Compound & Symmetry & Method & Result \\
\hline
Ga4AlP5 & Imm2 & PET-OMat-S (machine-learned potential) & unit cell volume 417.4 Å³; number of atoms in the cell 20 \\
Fe4Ni & Fmmm & PET-OMat-S (machine-learned potential) & cell volume 228.4 Å³; number of formula units Z 4 \\
spherocobaltite (CoCO3) & - & r2SCAN+U & unit cell volume (hexagonal axes) 281.1 Å³; number of formula units Z 6 \\
MoTi & Pm-3m & PET-OMat-S (machine-learned potential) & cell volume (2 atoms) 31.56 Å³; volume per atom 15.78 Å³ \\